Simulation summary

compound; symmetry; functional; remark; net moment [μB per formula unit]
tetragonal PbMoF6; I4/m; DFT-LDA; another spin order may be lower; 2.0
orthorhombic Hf11ZrNi12; Imm2; DFT (r2SCAN); -; 0.00
trigonal K2Al2Sb2O7; P-3m1; DFT (PBE); -; 0.00
rhombohedral Zr6In2C5; R-3m; DFT (r2SCAN); -; 0.00
LiScSi2; Pnma; DFT (r2SCAN); -; 0.00
cubic TaFe3; Fm-3m; RPBE; -; 5.17
rhombohedral Mg3V3O8; R-3m; DFT (r2SCAN); -; 0.00
monoclinic Cu5SnO4(BO3)2; P2_1/c; r2SCAN+U; the magnetic order is undecided; 1.00